Calculated properties

crystal  symmetry  case  theory  result
Ca5Ge2N6  C2/c  holes  HSE06 with spin–orbit coupling  highest power factor over relaxation time (300 K) 8.8 ×10¹⁰ W/(m K² s); highest power factor over relaxation time (600 K) 15 ×10¹⁰ W/(m K² s); highest power factor over relaxation time (900 K) 18 ×10¹⁰ W/(m K² s)
PdPtB  Pmn2_1  -  r2SCAN meta-GGA  elastic constant (C11) 292 GPa; elastic constant (C12) 172 GPa; elastic constant (C13) 151 GPa; elastic constant (C22) 245 GPa; elastic constant (C23) 204 GPa; elastic constant (C33) 247 GPa
InSb(110)/ScAlN2(100) [wurtzite (11-20)] stack  -  -  r2SCAN+rVV10  work of separation 0.77 J/m²; shortest distance across 2.12 Å; interface dipole 2.28 eV
Sr5Bi3O12  P-1  -  r2SCAN meta-GGA  bulk modulus 112 GPa
C12H12CoN8  P2_1/c  -  r2SCAN+rVV10  field gradient Vzz (Co) 10.4 ×10²¹ V/m²; field gradient's asymmetry (Co) 0.57; quadrupole coupling size (Co) 106 MHz; highest NQR line (Co) 21.9 MHz
erbium phosphate  I4_1/amd  -  GGA-PBEsol  largest spin moment on one atom 2.872 μB
ammonium aluminum carbonate hydroxide  Pnma  -  HSE06 hybrid DFT  theoretical least direct gap 7.39 eV; theoretical band gap with spin-orbit coupling 7.39 eV
V3N  P6_322  -  PBEsol+SOC  density of states within about 0.2 eV of the Fermi level 1.152 states/eV per atom
Y4Pd3Ge  Pmm2  neutral Ge vacancy, 32-atom cell, from the pure elements  MACE-MPA-0 (machine-learned potential)  formation energy 2.03 eV
molybdenum(III) metaphosphate  Cc  -  r2SCAN+U  energy above hull 7 meV/atom; density 3.19 g/cm³
Ba2Cu2Cm2Ti2O11  P4/mmm  -  r2SCAN meta-GGA  theoretical band gap with spin-orbit coupling 0.10 eV
K3Pm2YSe6  C2/m  -  r2SCAN+rVV10  nearest neighbours (Y–Se) 2.89 Å; nearest neighbours (Pm–Se) 2.95 Å; nearest neighbours (K–Se) 3.27 Å